According to PBEsol, vacancy-ordered double perovskite rubidium hexabromoplatinate(IV) has a unit cell volume (36 atoms) of 1114 Å³.
According to r²SCAN, tetragonal Ir6TiZr [P4/mmm] has a unit cell volume (8 atoms) of 119.2 Å³.